Calculated properties

At the DFT (r2SCAN) level, Tb(CH3ON)2(HCO2)3 (C2) shows a field gradient Vzz (N) of -5.34 ×10²¹ V/m², a field gradient's asymmetry (N) of 0.25, a quadrupole coupling size (N) of 2.64 MHz and a highest NQR line (N) of 2.14 MHz.

At the DFT (r2SCAN) level, CuNb3O8 (P21/c) shows a mean phonon frequency (Cu) of 110 cm-1, a mean phonon frequency (Nb) of 238 cm-1 and a mean phonon frequency (O) of 426 cm-1.

According to DFT (r2SCAN), Y2Pt3AuGe4 (P-4m2) has a mean Bader basin volume (Y) of 16.0 Å³, a mean Bader basin volume (Pt) of 23.6 Å³, a mean Bader basin volume (Au) of 21.8 Å³ and a mean Bader basin volume (Ge) of 15.7 Å³.

At the hybrid DFT (HSE06) level, GeHoNaO4 (Pnma) (remark: 4f levels left out) shows a computed least direct gap of 5.65 eV.

According to r²SCAN+U shifted to the HSE06 gap, CoO6RuSr3 (C2/c) has a refractive index at 589 nm (at 48° from c) of 2.13, a refractive index at 589 nm (at 42° from b) of 2.21 and a refractive index at 589 nm (at 35° from a) of 2.38.

According to HSE06+D3, Au2SiSe3 (Cmc21) has a computed band gap of 2.0 eV.

At the r²SCAN+rVV10 level, the (010) surface of C13H13AgN4O3S (P-1) (ending in H over 2 H and C, from the bulk band edges) shows a surface ionization energy of 5.0 eV.

According to HSEsol, CsRb2LaF6 (C2/m) has a computed band gap of 7.5 eV.

According to r²SCAN + SOC, CrFe5Ni6 (C2/m) has a magnetic anisotropy constant of 0.15 MJ/m³, a magnetic anisotropy energy of 0.011 meV per magnetic atom, a magnetic anisotropy field of 0.30 T, a magnetic hardness parameter of 0.34, a bound on the energy product of 235 kJ/m³ and a spin magnetisation of 1.28 T.

At the hybrid DFT (HSE06) level, a substitutional Ge impurity at the Si site in Si40N40O20 glass (at.%) (averaged over sites) (remark: this method missed its lab check in oxides; a learned potential made the glass; only 2 of 6 sites gave a value) shows a vertical level above valence band (charge -2 to -1) of 1.84 eV and a vertical level below conduction band (charge -2 to -1) of 2.86 eV.

At the DFT (r2SCAN) level, Pt3Sr2Zn (P6_3/mmc) shows a volume of 20 Å³/atom.

According to r²SCAN with HSE06 band edges, S on O's site in Au2(Se2O5)(SeO3)2 (C2/c) (site 8f at 0.1 0.01 0.5, in equilibrium with the phases into which the crystal would decompose) has a formation energy with Fermi level at valence band top (charge +2) of 2.47 eV and a formation energy with Fermi level at valence band top (charge 0) of 4.98 eV.

At the r²SCAN with HSE06 band edges level, the O vacancy in FO3SeY (P2_1/m) (Wyckoff position 2e at (0.08, 0.25, 0.48)) (remark: further charges may be stable) shows a transition level above valence band (+2/+1) of 1.34 eV, a transition level below conduction band (+2/+1) of 4.16 eV, a transition level above valence band (+1/0) of 2.07 eV and a transition level below conduction band (+1/0) of 3.43 eV.

According to r²SCAN+D3(BJ), Br3ClH3I2La3 (Cm) (remark: without LO-TO splitting) has a top optical phonon of 1049 cm-1.

At the DFT (r2SCAN) level, CdCl3FRb2(100) (Immm) (film thickness 11.1 Å) shows a surface ionization energy of 6.3 eV.

According to DFT (r2SCAN), Y2NiPt (P21/m) has an energy of formation of -0.8 eV/atom.